Ag1 Ni1 O8 S2 (P-1), (001) slab, outermost layer half a layer of Ag, subsurface O, from the bulk band edges; HSE; CBM depth below vacuum: 5.52 eV